DFT results

When BiLiOS [#129] is calculated with r²SCAN+D4, the energy of formation is -1.25 eV per atom.